DFT results

[r2SCAN with spin–orbit coupling] Ca5(PO4)3F [P63/m], electrons: Seebeck coefficient at 600 K (doping 1e+18 per cm³) = -504 μV/K, Seebeck coefficient at 600 K (doping 1e+19 per cm³) = -308 μV/K, Seebeck coefficient at 600 K (doping 1e+20 per cm³) = -131 μV/K, Seebeck coefficient at 600 K (doping 1e+21 per cm³) = -30 μV/K
[HSE06 with spin–orbit coupling] tetragonal lead titanium oxide [P4mm, tetragonal], electrons: Seebeck coefficient at 600 K (doping 1e+18 per cm³) = -667 μV/K, Seebeck coefficient at 600 K (doping 1e+19 per cm³) = -468 μV/K, Seebeck coefficient at 600 K (doping 1e+20 per cm³) = -271 μV/K, Seebeck coefficient at 600 K (doping 1e+21 per cm³) = -86 μV/K
[HSE06 with spin–orbit coupling] BaZn(CO3)F2 [P63/m], electrons: Seebeck coefficient at 600 K (doping 1e+18 per cm³) = -500 μV/K, Seebeck coefficient at 600 K (doping 1e+19 per cm³) = -304 μV/K, Seebeck coefficient at 600 K (doping 1e+20 per cm³) = -131 μV/K, Seebeck coefficient at 600 K (doping 1e+21 per cm³) = -57 μV/K
[r2SCAN with spin–orbit coupling] Ag1 Al2 Cu1 Se4 [I-42m, tetragonal], holes (remark: The undoped crystal's own electrons and holes change the coefficient by 10 μV/K or more up to 10¹⁸ per cm³ at 900 K, and the second set's often at heavier doping and lower temperature too. Those values hang on the gap, and on giving electrons and holes the same relaxation time. r2SCAN usually makes a gap too narrow. HSE06 gives these bands a gap of 1.68 eV): Seebeck coefficient at 600 K (doping 1e+18 per cm³) = 682 μV/K, Seebeck coefficient at 600 K (doping 1e+19 per cm³) = 484 μV/K, Seebeck coefficient at 600 K (doping 1e+20 per cm³) = 293 μV/K, Seebeck coefficient at 600 K (doping 1e+21 per cm³) = 137 μV/K
[HSE06 with spin–orbit coupling] ZrSe2S [P21/m], electrons: Seebeck coefficient at 600 K (doping 1e+18 per cm³) = -607 μV/K, Seebeck coefficient at 600 K (doping 1e+19 per cm³) = -410 μV/K, Seebeck coefficient at 600 K (doping 1e+20 per cm³) = -220 μV/K, Seebeck coefficient at 600 K (doping 1e+21 per cm³) = -87 μV/K
[HSE06 with spin–orbit coupling] tellurium dioxide (TeO2) [P-1, triclinic], electrons: Seebeck coefficient at 600 K (doping 1e+18 per cm³) = -665 μV/K, Seebeck coefficient at 600 K (doping 1e+19 per cm³) = -467 μV/K, Seebeck coefficient at 600 K (doping 1e+20 per cm³) = -277 μV/K, Seebeck coefficient at 600 K (doping 1e+21 per cm³) = -116 μV/K
[HSE06 with spin–orbit coupling] Bi2 Ca2 O2 S3 [C2/m, monoclinic], electrons: Seebeck coefficient at 600 K (doping 1e+18 per cm³) = -666 μV/K, Seebeck coefficient at 600 K (doping 1e+19 per cm³) = -468 μV/K, Seebeck coefficient at 600 K (doping 1e+20 per cm³) = -269 μV/K, Seebeck coefficient at 600 K (doping 1e+21 per cm³) = -70 μV/K
[r2SCAN with spin–orbit coupling] Al1 Ga1 O3 [R32, rhombohedral], holes: Seebeck coefficient at 600 K (doping 1e+18 per cm³) = 834 μV/K, Seebeck coefficient at 600 K (doping 1e+19 per cm³) = 636 μV/K, Seebeck coefficient at 600 K (doping 1e+20 per cm³) = 438 μV/K, Seebeck coefficient at 600 K (doping 1e+21 per cm³) = 245 μV/K
[HSE06 with spin–orbit coupling] Ca3ZnO4 [Cmmm], electrons: Seebeck coefficient at 600 K (doping 1e+18 per cm³) = -452 μV/K, Seebeck coefficient at 600 K (doping 1e+19 per cm³) = -258 μV/K, Seebeck coefficient at 600 K (doping 1e+20 per cm³) = -97 μV/K
[r2SCAN with spin–orbit coupling] B2 O6 Sr1 Zr1 [R-3, rhombohedral], electrons: Seebeck coefficient at 600 K (doping 1e+18 per cm³) = -778 μV/K, Seebeck coefficient at 600 K (doping 1e+19 per cm³) = -580 μV/K, Seebeck coefficient at 600 K (doping 1e+20 per cm³) = -382 μV/K, Seebeck coefficient at 600 K (doping 1e+21 per cm³) = -188 μV/K
[HSE06 with spin–orbit coupling] rhenium dioxide trifluoride (ReO2F3) [P2_1/c, monoclinic], electrons (remark: The electrons are so heavy that they may hop rather than move in bands, which the calculation assumes): Seebeck coefficient at 600 K (doping 1e+18 per cm³) = -839 μV/K, Seebeck coefficient at 600 K (doping 1e+19 per cm³) = -640 μV/K, Seebeck coefficient at 600 K (doping 1e+20 per cm³) = -442 μV/K, Seebeck coefficient at 600 K (doping 1e+21 per cm³) = -242 μV/K
[r2SCAN with spin–orbit coupling] Li3SbO4 [P2/c], electrons: Seebeck coefficient at 600 K (doping 1e+18 per cm³) = -516 μV/K, Seebeck coefficient at 600 K (doping 1e+19 per cm³) = -320 μV/K, Seebeck coefficient at 600 K (doping 1e+20 per cm³) = -142 μV/K, Seebeck coefficient at 600 K (doping 1e+21 per cm³) = -39 μV/K
[HSE06 with spin–orbit coupling] AlTaO4 [C2/m], holes: Seebeck coefficient at 600 K (doping 1e+18 per cm³) = 796 μV/K, Seebeck coefficient at 600 K (doping 1e+19 per cm³) = 597 μV/K, Seebeck coefficient at 600 K (doping 1e+20 per cm³) = 400 μV/K, Seebeck coefficient at 600 K (doping 1e+21 per cm³) = 210 μV/K
[r2SCAN with spin–orbit coupling] BiScSe3 [P21/m], holes (remark: The undoped crystal's own electrons and holes change the coefficient by 10 μV/K or more up to 10¹⁸ per cm³ at 600 K and up to 10¹⁹ at 900 K, and the second set's often at heavier doping and lower temperature too. Those values hang on the gap, and on giving electrons and holes the same relaxation time. r2SCAN usually makes a gap too narrow. HSE06 gives these bands a gap of 0.84 eV): Seebeck coefficient at 600 K (doping 1e+18 per cm³) = 529 μV/K, Seebeck coefficient at 600 K (doping 1e+19 per cm³) = 357 μV/K, Seebeck coefficient at 600 K (doping 1e+20 per cm³) = 168 μV/K, Seebeck coefficient at 600 K (doping 1e+21 per cm³) = 58 μV/K
[HSE06 with spin–orbit coupling] Cd1 Mg3 S4 [P-43m, cubic], electrons: Seebeck coefficient at 600 K (doping 1e+18 per cm³) = -406 μV/K, Seebeck coefficient at 600 K (doping 1e+19 per cm³) = -216 μV/K, Seebeck coefficient at 600 K (doping 1e+20 per cm³) = -72 μV/K
[r2SCAN with spin–orbit coupling] Cd1 K2 O6 Se2 [R-3m, rhombohedral], holes (remark: The holes are so heavy that they may hop rather than move in bands, which the calculation assumes): Seebeck coefficient at 600 K (doping 1e+18 per cm³) = 818 μV/K, Seebeck coefficient at 600 K (doping 1e+19 per cm³) = 620 μV/K, Seebeck coefficient at 600 K (doping 1e+20 per cm³) = 421 μV/K, Seebeck coefficient at 600 K (doping 1e+21 per cm³) = 218 μV/K
[HSE06 with spin–orbit coupling] niobium dioxide (NbO2) [C2/m, monoclinic], holes: Seebeck coefficient at 600 K (doping 1e+18 per cm³) = -118 μV/K, Seebeck coefficient at 600 K (doping 1e+19 per cm³) = -5 μV/K, Seebeck coefficient at 600 K (doping 1e+20 per cm³) = 306 μV/K, Seebeck coefficient at 600 K (doping 1e+21 per cm³) = 158 μV/K
[r2SCAN with spin–orbit coupling] In1 O6 Sb1 Ti1 [P-31c, trigonal], electrons: Seebeck coefficient at 600 K (doping 1e+18 per cm³) = -734 μV/K, Seebeck coefficient at 600 K (doping 1e+19 per cm³) = -536 μV/K, Seebeck coefficient at 600 K (doping 1e+20 per cm³) = -347 μV/K, Seebeck coefficient at 600 K (doping 1e+21 per cm³) = -184 μV/K
[r2SCAN with spin–orbit coupling] C1 Dy2 N2 O2 [P-3m1, trigonal], holes: Seebeck coefficient at 600 K (doping 1e+18 per cm³) = 798 μV/K, Seebeck coefficient at 600 K (doping 1e+19 per cm³) = 600 μV/K, Seebeck coefficient at 600 K (doping 1e+20 per cm³) = 401 μV/K, Seebeck coefficient at 600 K (doping 1e+21 per cm³) = 206 μV/K
[r2SCAN with spin–orbit coupling] CdBeS2 [Pmc21], electrons: Seebeck coefficient at 600 K (doping 1e+18 per cm³) = -415 μV/K, Seebeck coefficient at 600 K (doping 1e+19 per cm³) = -224 μV/K, Seebeck coefficient at 600 K (doping 1e+20 per cm³) = -77 μV/K
[HSE06 with spin–orbit coupling] Ga3 N5 Sr3 [P-1, triclinic], electrons: Seebeck coefficient at 600 K (doping 1e+18 per cm³) = -401 μV/K, Seebeck coefficient at 600 K (doping 1e+19 per cm³) = -211 μV/K, Seebeck coefficient at 600 K (doping 1e+20 per cm³) = -70 μV/K
[HSE06 with spin–orbit coupling] calcium nitride fluoride (Ca2NF) [Fd-3m, cubic], electrons: Seebeck coefficient at 600 K (doping 1e+18 per cm³) = -481 μV/K, Seebeck coefficient at 600 K (doping 1e+19 per cm³) = -286 μV/K, Seebeck coefficient at 600 K (doping 1e+20 per cm³) = -116 μV/K
[HSE06 with spin–orbit coupling] As1 Cu1 S1 Si1 [R3m, rhombohedral], electrons: Seebeck coefficient at 600 K (doping 1e+18 per cm³) = -582 μV/K, Seebeck coefficient at 600 K (doping 1e+19 per cm³) = -385 μV/K, Seebeck coefficient at 600 K (doping 1e+20 per cm³) = -199 μV/K, Seebeck coefficient at 600 K (doping 1e+21 per cm³) = -80 μV/K
[HSE06 with spin–orbit coupling] Be2SeS [P-4m2], electrons: Seebeck coefficient at 600 K (doping 1e+18 per cm³) = -454 μV/K, Seebeck coefficient at 600 K (doping 1e+19 per cm³) = -262 μV/K, Seebeck coefficient at 600 K (doping 1e+20 per cm³) = -115 μV/K
[HSE06 with spin–orbit coupling] O7 P2 Pd1 Sr1 [Imma, orthorhombic], holes: Seebeck coefficient at 600 K (doping 1e+18 per cm³) = 696 μV/K, Seebeck coefficient at 600 K (doping 1e+19 per cm³) = 497 μV/K, Seebeck coefficient at 600 K (doping 1e+20 per cm³) = 297 μV/K, Seebeck coefficient at 600 K (doping 1e+21 per cm³) = 83 μV/K
[r2SCAN with spin–orbit coupling] Pb2(HF2)(PF6)F2 [P-1], holes: Seebeck coefficient at 600 K (doping 1e+18 per cm³) = 743 μV/K, Seebeck coefficient at 600 K (doping 1e+19 per cm³) = 545 μV/K, Seebeck coefficient at 600 K (doping 1e+20 per cm³) = 347 μV/K, Seebeck coefficient at 600 K (doping 1e+21 per cm³) = 156 μV/K
[r2SCAN with spin–orbit coupling] Be2 Mg1 P2 [P-3m1, trigonal], electrons: Seebeck coefficient at 600 K (doping 1e+18 per cm³) = -501 μV/K, Seebeck coefficient at 600 K (doping 1e+19 per cm³) = -305 μV/K, Seebeck coefficient at 600 K (doping 1e+20 per cm³) = -129 μV/K
[r2SCAN with spin–orbit coupling] BaCa2V2O8 [R-3], holes (remark: The holes are so heavy that they may hop rather than move in bands, which the calculation assumes): Seebeck coefficient at 600 K (doping 1e+18 per cm³) = 873 μV/K, Seebeck coefficient at 600 K (doping 1e+19 per cm³) = 675 μV/K, Seebeck coefficient at 600 K (doping 1e+20 per cm³) = 476 μV/K, Seebeck coefficient at 600 K (doping 1e+21 per cm³) = 278 μV/K
[r2SCAN with spin–orbit coupling] F3 In2 [C2/m, monoclinic], electrons: Seebeck coefficient at 600 K (doping 1e+18 per cm³) = -536 μV/K, Seebeck coefficient at 600 K (doping 1e+19 per cm³) = -339 μV/K, Seebeck coefficient at 600 K (doping 1e+20 per cm³) = -159 μV/K, Seebeck coefficient at 600 K (doping 1e+21 per cm³) = -47 μV/K
[HSE06 with spin–orbit coupling] Mg1 O8 Zn7 [P3m1, trigonal], holes: Seebeck coefficient at 600 K (doping 1e+18 per cm³) = 748 μV/K, Seebeck coefficient at 600 K (doping 1e+19 per cm³) = 550 μV/K, Seebeck coefficient at 600 K (doping 1e+20 per cm³) = 354 μV/K, Seebeck coefficient at 600 K (doping 1e+21 per cm³) = 174 μV/K
[HSE06 with spin–orbit coupling] MgMoO4·H2O [P-1, triclinic], holes (remark: The holes are so heavy that they may hop rather than move in bands, which the calculation assumes): Seebeck coefficient at 600 K (doping 1e+18 per cm³) = 850 μV/K, Seebeck coefficient at 600 K (doping 1e+19 per cm³) = 652 μV/K, Seebeck coefficient at 600 K (doping 1e+20 per cm³) = 453 μV/K, Seebeck coefficient at 600 K (doping 1e+21 per cm³) = 255 μV/K
[r2SCAN with spin–orbit coupling] S1 Se4 Zn5 [R3m, rhombohedral], holes: Seebeck coefficient at 600 K (doping 1e+18 per cm³) = 564 μV/K, Seebeck coefficient at 600 K (doping 1e+19 per cm³) = 369 μV/K, Seebeck coefficient at 600 K (doping 1e+20 per cm³) = 194 μV/K, Seebeck coefficient at 600 K (doping 1e+21 per cm³) = 88 μV/K